Simulation summary

Q: What does PBEsol give for C6 Cs2 N6 Ru1 Zn1 in Fm-3m?
A: The volume of the unit cell is 1179 Å³, the number of formula units Z is 4 and the volume per atom is 18.42 Å³.

Q: What does PBEsol give for Hf2ZrC3 in I4/mmm?
A: The volume of the unit cell (Z = 2) is 148.6 Å³ and the volume per atom is 12.38 Å³.

Q: What does optB88-vdW give for V1 W1 in Pm-3m?
A: The volume of the conventional unit cell (Z = 1) is 29.34 Å³.

Q: What does r2SCAN+rVV10 give for Ga(CO3)F in P21/c?
A: The volume of the conventional unit cell is 233.8 Å³, the number of atoms in the cell is 24 and the volume per atom is 9.740 Å³.

Q: What does r²SCAN give for Ga2 Pt2 Sr1 Ti1 in Imm2?
A: The unit cell volume (Z = 2) is 235.0 Å³.

Q: What does WC give for LuSiO in R-3m?
A: The conventional cell volume (hexagonal axes) is 288.0 Å³ and the number of formula units Z is 6.

Q: What does r²SCAN give for ZnIn2GeN4 in I-42m?
A: The volume of the conventional unit cell (Z = 2) is 214.8 Å³.

Task: estimate the PET-OMAD-S (machine-learned potential) result for Cl6 Sn1 Tl2 in Fm-3m.
Answer: conventional cell volume 964.7 Å³ and number of atoms in the cell 36

Task: estimate the PET-OMAD-S (machine-learned potential) result for Hf3VAlSi3 in Pm.
Answer: conventional cell volume 130.1 Å³ and number of atoms in the cell 8

Task: estimate the PET-OMat-S (machine-learned potential) result for Bi1 Hf1 Mg1 in P4/nmm.
Answer: conventional cell volume (6 atoms) 147.3 Å³

Q: What does PBEsol give for Al1 As2 B3 P2 in Fmm2?
A: The unit-cell volume is 467.4 Å³ and the number of formula units Z is 4.

Task: estimate the r2SCAN+rVV10 result for Cs2 O2 Pt1 Rb1 in Pnnm.
Answer: volume of the conventional unit cell (12 atoms) 319.7 Å³ and volume per atom 26.64 Å³